Calculations on Nb incorporated on the Ti sublattice (Nb_Ti) in brookite TiO2 with r2SCAN with HSE06 band edges (remark: further charges may be stable) yield a unpaired electrons (charge +1) of 0.00 and a unpaired electrons (charge 0) of 1.
Calculations on Y incorporated on the Ba sublattice (Y_Ba) in orthorhombic AlBa3F9 in Pnma (on the 4c site with fractional coordinates (0.17, 0.25, 0.54)) with r2SCAN with HSE06 band edges (remark: further charges may be stable) yield a unpaired electrons (charge +1) of 0.00, a unpaired electrons (charge -1) of 0.00 and a unpaired electrons (charge -2) of 1.
With r2SCAN with HSE06 band edges, we obtain for Mg incorporated on the La sublattice (Mg_La) in monoclinic W2LaRbO8 in C2/m a unpaired electrons (charge +3) of 0.00, a unpaired electrons (charge +2) of 1, a unpaired electrons (charge +1) of 0.00 and a unpaired electrons (charge -1) of 0.00.
With r2SCAN with HSE06 band edges, we obtain for a native S interstitial (S_i) in orthorhombic ZnCd2S3 in Imm2 a unpaired electrons (charge +2) of 0.00, a unpaired electrons (charge +1) of 1 and a unpaired electrons (charge 0) of 0.00.